Simulation summary

We ran r2SCAN+rVV10 on NaAlSbAs3 [Pnma] and found that its volume of the conventional unit cell (Z = 4) is 588.7 Å³.
We ran r²SCAN on Ta3NbN5 [Cm] and found that its conventional cell volume (Z = 2) is 202.3 Å³.
When Ga2Te5 (digallium pentatelluride) [I4/m] is calculated with PBEsol+D3(BJ), the cell volume (Z = 2) is 391.6 Å³ and the volume per atom is 27.97 Å³.
When BeCu2SnTe4 [I-4] is calculated with MACE-MPA-0 (machine-learned potential), the conventional cell volume (Z = 2) is 444.5 Å³ and the volume per atom is 27.78 Å³.
We ran PBE+D3(BJ) on Re2S3Se [P3m1] and found that its cell volume V is 104.3 Å³ and its number of formula units Z is 1.
We ran r²SCAN on TaNbMoSi6 [P2/m] and found that its unit-cell volume is 253.8 Å³ and its number of formula units Z is 2.
We ran PET-MAD-S 1.6 (machine-learned potential) on Zr2WAl2 [P4/mbm] and found that its cell volume (Z = 2) is 184.6 Å³.
When CdMg3O4 [Cmmm] is calculated with DFT-LDA, the conventional cell volume is 160.0 Å³ and the number of formula units Z is 2.